At the HSE06, as a correction to r2SCAN+rVV10 level, the (110) chalcopyrite copper aluminum ditelluride surface shows an E_vac − E_VBM (HSE06) of 5.42 eV and a HSE06 electron affinity of the most stable surface of 3.16 eV.

At the HSE06, as a correction to r2SCAN+U level, the (20-1) WPb2O5 surface (C2/m) (against: InP) shows an E_vac − E_VBM (HSE06) of 6.90 eV and an E_vac − EC (HSE06) of 2.91 eV.